Simulation summary

Crystal  Symmetry  Method  Remark  Estimated E_abs (Ce³⁺, lowest 4f→5d) [eV]
cubic Ca3NF3  Pm-3m, No. 221  r2SCAN+U ΔSCF, scaled to measurement  -  2.41
cuspidine-type Y4Si2O7N2  -  r2SCAN+U ΔSCF, scaled to measurement  -  2.96
rhombohedral NaY2F7  R-3m, No. 166  r2SCAN+U ΔSCF, scaled to measurement  -  4.15
monoclinic BaGaAlO4  C2, No. 5  r2SCAN+U ΔSCF, scaled to measurement  in a strongly distorted host  3.83